CaCuBi$_2$ in P4/nmm, No. 129 was studied in r2SCAN+rVV10, where its volume of the unit cell equals 202.2 Å³ and its number of atoms in the cell equals 8.

LiNbO$_3$ in Amm2, No. 38 was studied in DFT-PBE, where its volume of the unit cell (Z = 2) equals 127.3 Å³.

Within PBE+D3(BJ), InSe in R3m is found to have a volume of the unit cell (hexagonal axes) of 348.3 Å³ and a number of atoms in the cell of 12.

PdSBr in C2/m, No. 12 was studied in vdW-DF-cx, where its cell volume equals 261.3 Å³ and its number of formula units Z equals 4.

Within DFT-PBEsol, Cs$_2$Rb$_2$K$_4$Pd$_3$PtTe$_8$ in P1, No. 1 is found to have a volume of the unit cell of 678.3 Å³, a number of atoms in the cell of 20 and a volume per atom of 33.92 Å³.

Within DFT-PBEsol, NaLiO2 in Cmcm is found to have a cell volume V of 177.6 Å³, a number of atoms in the cell of 16 and a volume per atom of 11.10 Å³.

HoP5 in P21/m was studied in DFT-r2SCAN, where its unit-cell volume (Z = 2) equals 241.9 Å³ and its volume per atom equals 20.16 Å³.

MnPdCo3Ni3 in Amm2 was studied in PET-OMat-S (machine-learned potential), where its unit-cell volume equals 187.2 Å³, its number of formula units Z equals 2 and its volume per atom equals 11.70 Å³.